Computed values

crystal & symmetry & system & experiment & method & remark & result \\
\hline
antiperovskite Ca$_{3}$PbO & No. 221 & non-spin-polarized & - & r²SCAN & - & D$_{calc}$ 5.04 g/cm^3; cohesive energy per atom 4.15 eV/atom \\
Cs2MnCl5 & P4/mmm & double counting: following, kelvin: 600 & - & PBEsol+DMFT at 600 K, paramagnetic & - & paramagnetic bandgap E$_{g}$ calculated with DMFT 0.6 eV; maximum single-axis long-lived local moment of the paramagnetic phase from DMFT 4.1 μ_B; largest DMFT instantaneous on-site magnetic moment (z component) 4.16 μ_B \\
HCC–Si(NH)–O–Si–Cl dimers at −1% strain & - & - & - & VASP (PBE, half hole) & - & N 1s core-level shift -1.37 eV; Si 2p chemical shift for the right-hand atom 1.70 eV \\
defect chalcopyrite CdIn$_{2}$Se$_{4}$ & - & - & - & GGA-PBEsol & - & softest optical mode frequency at q = 0 (negative if unstable) 57.02 cm-1; mean κ$_{lat}$ (T = 300 K) 3.383 W m⁻¹ K⁻¹; phonon thermal conductivity κ$_{ph}$ in the plane normal to c at room temperature 3.091 W m⁻¹ K⁻¹; phonon thermal conductivity along the c-axis at room temperature 3.965 W m⁻¹ K⁻¹; isotopically pure lattice thermal conductivity κ$_{pure}$ at room temperature, averaged over x, y and z 3.432 W m⁻¹ K⁻¹ \\
Zn2GaSbN4 & Pc & - & - & r²SCAN & - & energy relative to competing phases 25 meV/atom \\
cubic K$_{3}$AlF$_{6}$ & - & - & K3AlF6 (I41/a): refractive index 1.377 (at 589 nm) & r2SCAN, of the electrons alone, at long wavelengths & - & index of refraction 1.381; birefringence magnitude 0.000 \\
hexagonal MoSi$_{2}$(11$\bar{2}$0) slab & - & 3.8 Å slab & - & LDA & doubtful: it includes the strain energy of another functional's geometry & specific surface energy 2.54 J/m2 \\
half-Heusler HfNiSn & F-43m & - & - & PW91 & without LO-TO splitting & highest optical phonon frequency at Γ 220 cm-1 \\
RaO & Fm-3m & - & - & r2SCAN+rVV10 & - & calculated minimum direct band gap 2.12 eV \\
orthorhombic HfSn$_{3}$O$_{8}$ & No. 21 & same cell size and shape as HfTi$_{3}$O$_{8}$ & - & GGA-PBEsol & - & softest optical mode frequency at q = 0 (negative if unstable) -150.8 cm-1; direction-averaged optical dielectric constant 3.837; long-wavelength refractive index n$_{∞}$ averaged over polarisation directions 1.959 \\
orthorhombic KNaTe & No. 62 & - & - & a learned potential, quasi-harmonic to first order, on a structure that the potential relaxed and DFT didn't & - & direction-averaged linear CTE at room temperature (MLIP) 29.3 ppm/°C; Grüneisen parameter γ at room temperature (MLIP) 1.42; thermal pressure coefficient αK_T at room temperature (MLIP) 1.73 MPa/K; axial thermal expansivity along a at room temperature using a machine-learned force field 30.2 ppm/°C; linear thermal expansion coefficient along the b axis at room temperature from a machine-learned potential 38.1 ppm/°C; α$_{c}$ (300 K, MLIP) 19.5 ppm/°C \\
tetragonal LiGa$_{2}$Al & No. 123 & - & - & r²SCAN & - & magnetization M 0.00 μB/atom \\
beta-PbO & - & free-standing 2D crystal, 1L & - & rVV10 & - & cleavage energy E$_{cl}$ 0.42 J/m2 \\
orthorhombic Cs$_{2}$HfO$_{3}$ & No. 63 & - & - & r2SCAN, of the electrons alone, at long wavelengths & - & birefringence magnitude 0.052; index of refraction 1.824 \\
hexagonal YNiAs & No. 194 & - & - & r²SCAN & - & E$_{f}$ -1.16 eV/atom \\
antiperovskite Ca$_{3}$BiN & - & - & - & GGA-PBEsol & - & D$_{calc}$ 5.01 g/cm^3 \\
Sr2RuSnO6 & I4/m, tetragonal & uniaxially strained by +1.6% along [001], zero transverse strain & - & GGA-PBE & - & calculated E$_{g}$ 0.00 eV \\
trigonal Sc$_{4}$HgF$_{2}$ & No. 164 & - & - & r²SCAN & - & E$_{f}$ -1.62 eV/atom \\
K2ZnSiTe4 & C222 & - & - & r²SCAN & - & magnetization M 0.00 μB/atom \\
Li3In2 & R-3m & - & - & GGA-PBEsol & without LO-TO splitting & highest optical phonon frequency at Γ 361 cm-1 \\
orthorhombic PtAu$_{2}$Al$_{6}$ & No. 71 & - & - & r²SCAN & - & E$_{f}$ -0.66 eV/atom \\
hexagonal diamond Si & No. 194 & uniaxially strained by +1.5% along [11$\bar{2}$0], zero transverse strain & - & GGA-PBE & - & energy difference ΔE with respect to the unstrained lattice 2.520 meV/atom; stress along the uniaxial loading direction (positive for tension) 2.613 GPa \\
orthorhombic Al$_{4}$GeAs$_{4}$O$_{18}$ & No. 35 & - & - & r²SCAN & - & E$_{f}$ -2.12 eV/atom \\
MnInAlTe4 & I-4 & - & - & r²SCAN & - & largest atom-resolved magnetic moment 4.40 μ_B; net magnetization 0.00 T; FM stabilisation energy against the most favourable competing order -3 meV per magnetic atom \\